Calculations on ordered Sc0.75Al0.25N in #221 with LC-ωPBE yield a calculated smallest direct gap of 6.325 eV.
With r2SCANh, we obtain for C6H14N4O6 in P21/c (+4.5% biaxial strain in the (100) plane) a calculated smallest direct gap of 4.460 eV.
Experimentally, SiC (3C, F-43m) has a smallest direct gap of 6.0 eV (298 K). With GW (G0W0@r2SCAN), we obtain for silicon carbide in #187 a calculated smallest direct gap of 2.808 eV.
Calculations on SnZrHfS6 in #8 ((001) biaxial strain, ε_∥ = +2%, ε_⊥ = 0) with HSE06+D3(BJ) yield a calculated smallest direct gap of 1.790 eV, an energy relative to the unstrained cell of 9.197 meV/atom and a mean in-plane stress, positive in tension of 3.266 GPa.
Calculations on ordered Sn0.5Ge0.5O2 in #31 with GGA-PBEsol yield a calculated smallest direct gap of 1.000 eV.
Calculations on B2NAs in #115 with ωB97X yield a calculated smallest direct gap of 5.618 eV.
In experiments on unstrained Cu2ZnSnSe4 (I-4), the band gap is 1.05 eV (single crystal, electrolyte electroreflectance). Calculations on kesterite CZTSe (applied [110]–[001] shear of +3%) with r²SCAN (remark: doubtful: the gap is so narrow that the bands may be crossed or inverted) yield a calculated smallest direct gap of 0.057 eV.
Calculations on Si2CN4 in #41 (-1% (001) biaxial strain) with SCAN0 yield a calculated smallest direct gap of 6.954 eV.
Calculations on Li3Cl2At in Imm2 (+1.2% biaxial strain in the (001) plane) with rev-vdW-DF2 yield a calculated smallest direct gap of 3.375 eV.
With HSE, we obtain for InZnRbCl6 in #149 (same cell size and shape as CsZnInCl6) a calculated smallest direct gap of 5.159 eV.
With HSE, we obtain for the (100) facet of AgKSe in #129 (13.3 Å thick film) a calculated smallest direct gap of 1.401 eV.
With HSE06+D3(BJ), we obtain for C46H54Si2 in P-1 (at 2 GPa) a calculated smallest direct gap of 1.845 eV and a hole mass (harmonic mean over directions) of 1.906 m_e.
Calculations on magnesium metastannate in #99 with rev-vdW-DF2 yield a calculated smallest direct gap of 1.312 eV.
Calculations on the (010) surface of LaCoC2 in Cc (13.5 Å film) with WC (remark: doubtful: the gap is so narrow that the bands may be crossed or inverted) yield a calculated smallest direct gap of 0.188 eV.
With DD-RSH-CAM, we obtain for chalcopyrite SnMgP2 (uniaxial strain ∥ [110]: +3.6%) a calculated smallest direct gap of 1.968 eV.
Calculations on ordered AlP0.6Sb0.4 in #160 (-3% (10-10) biaxial strain) with HISS+SOC yield a calculated smallest direct gap of 1.138 eV, an energy relative to the unstrained cell of 22.24 meV/atom and a mean in-plane stress, positive in tension of -5.186 GPa.
Calculations on In2Al2PAs3 in P-4m2 with HSE12 yield a calculated smallest direct gap of 1.961 eV.
Calculations on Pb2Zn2KRb3 in #6 (-0.75% (001) biaxial strain) with HSE yield a calculated smallest direct gap of 0.740 eV.
Calculations on SnBe2SiAs4 in #82 (+0.8% (110) biaxial strain) with GGA-PBEsol yield a calculated smallest direct gap of 0.931 eV.
With DD-RSH-CAM, we obtain for CsZnP in P63/mmc a calculated smallest direct gap of 1.618 eV.
With DSH, we obtain for Sr2P2O7 in C2/m a calculated smallest direct gap of 9.562 eV.
With rVV10, we obtain for ordered GeS0.5Te0.5 in #31 a calculated smallest direct gap of 0.672 eV.